Calculated properties

Calculations on monoclinic TiNb4C4 (No. 8) with DFT (r2SCAN) yield a cell volume per atom of 12 Å3/atom.
With LAK, we obtain for α-tungsten semicarbide (No. 164) (remark: doubtful: it includes the strain energy of another functional's geometry) an E_form of 0.1 eV atom⁻¹. As measured, it has a formation enthalpy of -26.4 kJ/mol (298 K).
Calculations on Er on Cu's site in Cu2MgSiS4 (Pmn21) (in the growth that favours it most) with r2SCAN with HSE06 band edges yield a defect formation energy at mid-gap of 4.00 eV.
Calculations on YNiMnZn (R3m) with MS2 yield a magnetization M of 0.9 Bohr magnetons per atom.
With r2SCAN with HSE06 band edges, we obtain for a Si-on-P substitution in monoclinic Ca3Ge2P4 (No. 14) (4e position (0.49, 0.2, 0.77), grown under conditions most conducive to this defect) a defect formation energy at mid-gap of 1.66 eV.
Calculations on hexagonal molybdenum diselenide (No. 187) with DFT (r2SCAN) yield a powder d_eff of 1.07 pm/V, a largest nonlinear optical coefficient d with fundamental and second harmonic polarised in the same direction of 1.55 pm/V and a Miller δ of 0.001 pm/V.
Calculations on Ni2PdP (Cmcm) with DFT (r2SCAN) yield a cell volume per atom of 12 Å3/atom.
Calculations on tetragonal Sc5Cu4Zn (No. 123) with DFT (r2SCAN) yield a V_zz at the Zn nucleus of -0.72 ×10²¹ V/m², a Zn quadrupolar asymmetry parameter η_Q of 0.00, a Zn quadrupolar coupling constant C_Q (absolute value) of 2.14 MHz and a highest nuclear quadrupole resonance frequency of zinc of 0.641 MHz.